Simulation summary

gamma-Si$_3$N$_4$ / PBE+D4 / volume of the unit cell (Z = 8) 462.9 Å³ / volume per atom 8.266 Å³
orthorhombic Rb1 Sb1 (P2$_1$2$_1$2$_1$) / r2SCAN+D4 / conventional cell volume (16 atoms) 682.2 Å³ / volume per atom 42.64 Å³